Computed values

BeGeP2 (space group I-42d) by HSE => HSE06 Fermi surface complexity factor for electrons 1.8, HSE06 conduction-band effective mass in the light-mass direction 0.36 m0, largest principal electron effective mass (HSE06) 0.67 m0, min[E_CB2(k) − E_CB1(k)] for k near the CBM (HSE06) 0.00 eV, assured electron complexity factor (HSE06) 1.8, assured m*_DOS,e (HSE06) 0.64 m0